Computed values

- monoclinic HfCrAgS4 (space group P2/m, #10): r2SCAN meta-GGA B/G ratio 2.73, longitudinal elastic wave velocity (v_l) 4.04 km s⁻¹, shear-wave speed c_s 2.00 km s⁻¹, average sound velocity 2.25 km s⁻¹, Debye temperature 245 K, minimum phonon thermal conductivity 0.60 W/m·K